Simulation summary

## CsCdCmTe3 [Cmcm]
r2SCAN+rVV10 results
M_tot: 0.00 μB per formula unit

## Cs4CmO5 [I4]
r2SCAN results
M_tot: 4 μB per formula unit
magnetization: 0.19 T
P(E_F): 100 %